First-principles data

HSE06+SOC predicts that Ba4Zr3S10 (I4/mmm) has a undoped conductivity over relaxation time (600 K) of 0.00014 ×10¹⁸ per Ω m s and a undoped conductivity over relaxation time (900 K) of 0.011 ×10¹⁸ per Ω m s.
r2SCAN predicts that a C_O center in amorphous SnO (atomic ratio Sn:O = 33.3:66.7) (⟨…⟩ over sites) (remark: the same calculation in HSE06 failed its lab check; a learned potential made the glass) has a transition level above valence band (+2/0) of 1.95 eV.
r2SCAN gives KRbCd2Sb2Cl12 (C2) a volume of 31.7 Å³ per atom.
r2SCAN+rVV10 gives MgWSe4 (I-4) a magnetic moment of 0.00 μB per atom.
MACE-MPA-0 (machine-learned potential) predicts that KBeP (P63/mmc) has an elastic constant C44 of 17.20 GPa, a Poisson's ratio (Hill average) of 0.229, a longitudinal speed of sound in a polycrystal of 6.835 km/s, a transverse speed of sound in a polycrystal of 4.054 km/s and an elastic Debye temperature of 481.3 K.
r2SCAN gives MgZrCr (P4/nmm) a field gradient Vzz (Mg) of -1.10 ×10²¹ V/m², a field gradient's asymmetry (Mg) of 0.00, a quadrupole coupling size (Mg) of 5.31 MHz, a highest NQR line (Mg) of 1.59 MHz, a field gradient Vzz (Zr) of -3.23 ×10²¹ V/m² and a field gradient's asymmetry (Zr) of 0.00.
r2SCAN with HSE06 band edges gives O vacancy in pyrochlore Sc2Si2O7 (Fd-3m) (site 48f at 0.43 0.12 0.12, in the growth that favours it most) (remark: further charges may be stable) a formation energy with Fermi level in mid gap of -0.17 eV.
r2SCAN and HSE06 gives LiBa2Fe2N3 (C2/c) a strongest infrared line of 572 cm-1, a strongest infrared line's intensity of 1575 km/mol, a total infrared intensity of 4956 km/mol and a highest polar longitudinal frequency of 647 cm-1.
In experiments on Mg2SiO4 (forsterite, Pnma), the density is 3.222 g/cm³ (298 K, specific gravity). r2SCAN predicts that Mg2SiO4 (R-3) has a density of 2.68 g/cm³ and a cohesive energy of 5.81 eV/atom.
r2SCAN+rVV10 with HSE06 band edges gives Au(001) bonded to rutile-structured GeO2(100) an electron barrier of -0.08 eV.
r2SCAN gives the (110) surface plane of Tb2Ge2O7 (C2/m) a surface energy of 1.02 J/m².
PBEsol gives V4CoNi3Si4 (Pmm2) (at 2 gigapascals) a volume of 13.1 Å³ per atom.
r2SCAN+SOC gives CdZn4Se5 (I-4m2) a undoped Seebeck coefficient (900 K) of -649 μV/K.
r2SCAN gives ZrTiNi2 (Amm2) an electrons per atom (filled shells, Zr 4d) of 3.3, a band centre from the Fermi level (filled shells, Zr 4d) of -2.44 eV, an electrons per atom (filled shells, Ti 3d) of 2.9, a band centre from the Fermi level (filled shells, Ti 3d) of -1.88 eV, an electrons per atom (filled shells, Ni 3d) of 8.8 and a band centre from the Fermi level (filled shells, Ni 3d) of -2.49 eV.
r2SCAN predicts that SrInGe (Pnma) has a reflectance (450 nm) of 53 %, a reflectance (550 nm) of 52 %, a reflectance (633 nm) of 51 % and a reflectance (650 nm) of 51 %.
r2SCAN predicts that Ti12Sn3Bi (Pmmm) has an electrons per atom (filled shells, Ti 3d) of 3.0, a band centre from the Fermi level (filled shells, Ti 3d) of -1.39 eV, an electrons per atom (filled shells, Sn 5s) of 1.4, a band centre from the Fermi level (filled shells, Sn 5s) of -8.39 eV, an electrons per atom (filled shells, Sn 5p) of 3.4 and a band centre from the Fermi level (filled shells, Sn 5p) of -3.10 eV.